DFT results

Measurements on OsS2 (Pa-3) find a density of 9.59 g/cm³ (erlichmanite (pyrite type), calculated from X-ray cell) and a cohesive energy of 5.11 eV per atom (heats of formation). According to DFT (r2SCAN), pyrite-type OsS2 (space group Pa-3) has a ρ_calc of 9.42 g cm⁻³, an energy relative to competing phases of -496 meV atom⁻¹ and a crystal binding energy relative to isolated atoms of 5.17 eV/atom.